Simulation summary

Formula & Symmetry & Theory & Remark & Net magnetic moment per formula unit [μB] \\
\hline
VSnMgF$_6$ & P$\bar{3}$1c, trigonal & r²SCAN+U & - & 3.00 \\
NiCaRb$_2$F$_6$ & P4/mmm, tetragonal & r²SCAN+U & - & 0.00 \\
Ga$_9$Fe$_2$Eu & P6/mmm, hexagonal & PBE+U & another spin order may be lower & 6.94 \\
Ni$_3$CoCr$_2$ & P2/c, monoclinic & DFT (r2SCAN) & - & 0.00 \\
BiGa$_5$Ba$_5$ & P$\bar{6}$m2, hexagonal & DFT (r2SCAN) & - & 0.00 \\
BiIrSr$_2$O$_6$ & P$\bar{1}$, triclinic & DFT (LDA) & not the ground state & 0.82 \\
CdFe$_4$Ta & F$\bar{4}$3m, cubic & DFT (r2SCAN) & another spin order may be lower & 7.27 \\
InCo$_2$Tb$_2$ & Cmmm, orthorhombic & DFT (r2SCAN) & 4f moments left out & 0.00 \\
Cu$_2$LaSi$_2$ & I4/mmm, tetragonal & DFT (r2SCAN) & - & 0.00 \\
TiGe$_2$V$_2$O$_{10}$ & P4$_2$/mnm, tetragonal & r²SCAN+U & - & 0.00 \\
VLaSrO$_4$ & Cmcm, orthorhombic & DFT (PBEsol) & another spin order may be lower & 1.80 \\
LaBr$_3$ (lanthanum bromide) & R$\bar{3}$, rhombohedral & r²SCAN+D4 & - & 0.00 \\
Be$_4$Ac$_3$NdO$_{10}$ & P1, triclinic & DFT (r2SCAN) & 4f moments left out & 0.00 \\
In$_2$TiZr$_9$ & P4/mmm, tetragonal & DFT (r2SCAN) & - & 0.00 \\
WMn$_2$O$_7$ & Immm, orthorhombic & r²SCAN+U+rVV10 & - & 0.00 \\
VO (vanadium monoxide) & P$\bar{6}$m2, hexagonal & r²SCAN+U & - & 0.00 \\
Au$_2$Sr & P6/mmm, hexagonal & DFT (r2SCAN) & - & 0.00 \\
Ruddlesden-Popper Ti$_3$Ca$_4$O$_{10}$ & - & r²SCAN+U & - & 0.00 \\
NiMn & P4/mmm, tetragonal & r²SCAN+rVV10 & - & 4.79 \\
PdUAs$_2$ & P4/nmm, tetragonal & HSE12s & - & 0.00 \\
MnNb$_3$O$_6$ & P6$_3$22, hexagonal & hybrid DFT (HSE06) & - & 4.86 \\
CuNi$_2$Y$_2$ & Immm, orthorhombic & DFT (PBEsol) & - & 0.00 \\
Bi$_4$Au$_3$Y$_3$ & R3m, rhombohedral & r²SCAN+rVV10 & - & 0.00 \\
ReF$_4$ (rhenium tetrafluoride) & P4$_2$/mnm, tetragonal & r²SCAN+rVV10 & - & 0.00 \\